Calculated properties

According to r2SCAN+rVV10, MgBe3(CO3)4 (C2) has a cell volume V (40 atoms) of 434.4 Å³. At the GFN1-xTB (tight binding) level, AlGa₂As₃ (#44) shows a cell volume of 278.5 Å³ and a number of atoms in the cell of 12. According to r²SCAN, ScPdPtCu (I-4m2) has a volume of the unit cell of 121.7 Å³ and a number of formula units Z of 2. According to MACE-MPA-0 (machine-learned potential), LaPd2 (P6/mmm) has a volume of the conventional unit cell of 68.22 Å³ and a number of atoms in the cell of 3.